Computed values

Formula; Space group; System; Functional; Remark; Surface EA [eV]; experimental value
LuBiO₄; No. 13; (001) facet, 5.4 Å thick film; DFT (PBEsol); -; 6.08; -
BaVS₃; No. 20; (110) facet, 5.7 Å thick film; HSE06 hybrid DFT; -; 2.76; -
MgCdSn₂As₄; No. 82; (110) facet, MgSnAs₂-terminated, with CdSnAs₂ beneath, from the bulk band edges; HSE06 hybrid DFT; -; 4.46; -
CsSH; No. 87; (110) facet, H-terminated, with Cs₂S₂ beneath, from the bulk band edges; HSE06 hybrid DFT; -; 0.43; -
spinel Y₂MgSe₄; -; (110) facet, terminated by a half-occupied layer of YSe₂, with YMgSe₂ beneath, from the bulk band edges; HSE06 hybrid DFT; -; 4.31; -
Ge₃TeSe₂; No. 156; (101̄0) facet, terminated by a half-occupied layer of GeSe, with GeTe beneath, from the bulk band edges; HSE06 hybrid DFT; -; 4.15; -
PrTeCl; No. 129; (101) facet, Te-terminated, with Cl beneath, from the bulk band edges; HSE06 hybrid DFT; 4f levels left out; 4.97; -
ordered inverse spinel Zn₂SnO₄; No. 91; (100) facet, terminated by a half-occupied layer of Zn₂O₄, with ZnSn beneath, from the bulk band edges; r2SCAN meta-GGA; -; 4.30; Zn2SnO4 (Fd-3m): surface electron affinity 4.33 eV
Pb5S2Se3; Immm; (100) surface, 8.5 Å film; r2SCAN meta-GGA; -; 3.42; -
Rb₂UO₂Cl₄·2H₂O; No. 2; (010) facet, Cl-terminated, with H beneath, from the bulk band edges; r2SCAN meta-GGA; -; 4.74; -
Ag2Al2Se3S; C2; (110) surface, ending in Ag over Se, from the bulk band edges; HSE06 hybrid DFT; -; 3.74; -
AlCr₃VS₈; No. 160; (123̄2) facet, S-terminated, with CrS (out of Cr₂S₃), VS₂ (out of CrVS₄) and Al beneath, from the bulk band edges; HSE06 hybrid DFT; -; 5.19; -
KNaSO₄; No. 164; (011̄2) facet, terminated by 2 O, with O beneath, from the bulk band edges; HSE06 hybrid DFT; -; -0.76; -
Pb₄O₂SBr₂; No. 12; 2D form, 1-layer-thick film; r2SCAN+rVV10; -; 3.57; -
CaCo₂F₆; No. 162; (101̄0) facet, terminated by a half-occupied layer of CaF₂, with CoF₂ beneath, from the bulk band edges; HSE06 hybrid DFT; -; 1.67; -
CuAlSe2; P42/m; (101) surface, 4.2 Å film; DFT (PBEsol); -; 3.74; -
Tb2Si2O7; P-1; (001) surface, ending in O over 2 O, from the bulk band edges; HSE06 hybrid DFT; 4f levels left out; 0.89; -
SrRuO₄; No. 88; (112) facet, O-terminated, with O beneath, from the bulk band edges; r2SCAN meta-GGA; -; 4.56; -
CsNiI3; P63/mmc; (11-20) surface, ending in I over CsNiI, from the bulk band edges; r2SCAN+U+rVV10; -; 4.10; -
Ba2Sn3O8; C2/m; (110) surface, 11.4 Å film; optPBE-vdW; -; 3.08; -
VSiO(PO₄)₂; No. 130; (100) facet, terminated by a half-occupied layer of O, with P, a half-occupied layer of O, O, O, VSiO, O, O, 2 O, P, P, 2 O and O beneath, from the bulk band edges; r2SCAN+U; -; 6.28; -
Ba₃NiRu₂O₉; No. 194; (101̄0) facet, terminated by a half-occupied layer of Ba₂Ni₂, with O beneath, from the bulk band edges; HSE06 hybrid DFT; -; 2.46; -
CsCuS4; P212121; (011) surface, ending in Cs over S, from the bulk band edges; HSE06 hybrid DFT; -; 1.71; -
Ba₃Zn₆Si₄TeO₂₀; No. 12; (010) facet, Zn-terminated, with 2 O beneath, from the bulk band edges; HSE06 hybrid DFT; -; 1.58; -